Calculated properties

We ran DFT (r2SCAN) on orthorhombic InCuAg3 (Pnma, No. 62) and found that its unit cell volume (20 atoms) is 340.5 Å³.

When hexagonal TaTi5 (P-62m, No. 189) is calculated with EAM (force field), the unit cell volume is 106.6 Å³ and the number of atoms in the cell is 6.